Formula  Space group  Theory  Remark  Result
In4PSb3  Amm2  PBEsol  -  modulus of rigidity (Hill average) 21.72 GPa; E_Hill 56.41 GPa; VRH Poisson's ratio 0.298; Vickers hardness H_V from an empirical formula 3.280 GPa; polycrystalline P-wave velocity 3.700 km/s; polycrystalline shear wave velocity 1.984 km/s
Y3ScSi2  Immm  r2SCAN  metallic, and in good metals electrons carry most of the heat  Pugh's ratio B/G 1.43; P-wave velocity V_P 5.75 km/s; transverse elastic wave velocity v_t 3.46 km/s; average speed of sound 3.83 km/s; Debye temperature θ_D 394 K; κ_L,min 0.84 W/(m K)